DFT results

[PBEsol] FrAg3S2 (space group P-3m1): unit cell volume = 185.6 Å³, number of atoms in the cell = 6
[r2SCAN+rVV10] C9H18N4O2 (space group P-1): unit cell volume (66 atoms) = 510.2 Å³, volume per atom = 7.730 Å³
[MS1] In₂OTi₆ (space group Fm3̄m, #225): unit cell volume (Z = 4) = 582.0 Å³
[r2SCAN+U+rVV10] FeTaO4 (space group P-1): unit cell volume (12 atoms) = 125.4 Å³
[r²SCAN] AgZn₂Zr (space group Fm3̄m, #225): unit cell volume (Z = 4) = 265.4 Å³, volume per atom = 16.59 Å³
[r²SCAN] Ga₂O₄SSb₂Se (space group I4mm, #107): unit cell volume = 320.4 Å³, number of formula units Z = 2
[r²SCAN] F₆Pb₂Sn (space group P3, #143): unit cell volume (9 atoms) = 148.6 Å³
[rVV10] CuPt₄U (space group F4̄3m, #216): unit cell volume (24 atoms) = 430.5 Å³
[r²SCAN] corundum-type In2O3 (space group R-3c): unit cell volume (hexagonal axes, Z = 6) = 382.5 Å³
[r2SCAN+D3(BJ)] In₂O (space group R3̄m, #166): unit cell volume (hexagonal axes) = 356.8 Å³, number of formula units Z = 6, volume per atom = 19.82 Å³
[MACE-MPA-0 (machine-learned potential)] Cd₅S₃Te₃Zn (space group Cm, #8): unit cell volume (24 atoms) = 717.5 Å³
[r²SCAN] IrCu4Zn3 (space group Immm): unit cell volume = 200.2 Å³, number of formula units Z = 2, volume per atom = 12.51 Å³
[r2SCAN+D3(BJ)] C₂N₂Se₃ (space group Pnma, #62): unit cell volume = 590.0 Å³, number of atoms in the cell = 28, volume per atom = 21.07 Å³
[r²SCAN] NiPtTaV (space group Pmmm, #47): unit cell volume (Z = 1) = 55.92 Å³, volume per atom = 13.98 Å³
[MACE-MPA-0 (machine-learned potential)] Pt₅Sr (space group P6/mmm, #191): unit cell volume = 115.2 Å³, number of atoms in the cell = 6
[SCAN] AuS (space group P6₃mc, #186): unit cell volume (Z = 2) = 84.83 Å³
[r²SCAN] AuCuIn₄ (space group P4/mmm, #123): unit cell volume = 133.6 Å³, number of atoms in the cell = 6, volume per atom = 22.27 Å³
[r²SCAN] Zn2Cd3S3Te2 (space group C2): unit cell volume = 523.6 Å³, number of atoms in the cell = 20
[r²SCAN] La2Mn4AlGa3C2 (space group I4mm): unit cell volume = 387.9 Å³, number of formula units Z = 2, volume per atom = 16.16 Å³
[SevenNet-l3i5 (machine-learned potential)] PdSe (space group P4₂/m, #84): unit cell volume = 329.8 Å³, number of formula units Z = 8
[r²SCAN] Hg₄Se₂Te₃Zn (space group I4̄m2, #119): unit cell volume (20 atoms) = 633.6 Å³
[r²SCAN] RbS₄V₁₂ (space group Cmmm, #65): unit cell volume (Z = 2) = 552.5 Å³, volume per atom = 16.25 Å³
[r²SCAN] HfNi₄Si₄Ta (space group Cmmm, #65): unit cell volume = 259.5 Å³, number of atoms in the cell = 20
[PET-OMAD-S (machine-learned potential)] CoIr₂Ni₅Si₈ (space group Pm, #6): unit cell volume = 199.0 Å³, number of atoms in the cell = 16